AgCaSr2 (space group P4mm, no. 99)
functional: SevenNet-0 (machine-learned potential)
cell volume V: 156.3 Å³
number of formula units Z: 1
volume per atom: 39.06 Å³